With r²SCAN+rVV10, we obtain for CsYP2Se6 in P312 a magnetic moment per formula unit of 0.00 μB.